Calculated properties

At the r2SCAN level, Heusler Co2FeSn (Fm-3m) shows a plasma frequency ω_p of 6.04 eV, a root-mean-square Fermi velocity of 11.3 ×10⁵ m/s, an electrical resistivity times electron MFP of 15.3 ×10⁻¹⁶ Ω m² and a transport spin polarization of 100 %.